First-principles data

According to r2SCAN, AcTaO4 (P21/c, no. 14) has a Debye mean of the sound speeds of 2.63 km/s, a highest sound speed in any direction of 4.93 km/s, a lowest sound speed in any direction of 1.93 km/s, an acoustic impedance of a polycrystal of 43.2 MRayl and a least lattice thermal conductivity at 300 K by Cahill's model of 0.82 W/(m K).